DFT results

- rhombohedral LiMgO$_6$Os$_2$ (R32): MACE-MPA-0 (machine-learned potential) cell volume (hexagonal axes) 311.5 Å³, number of formula units Z 3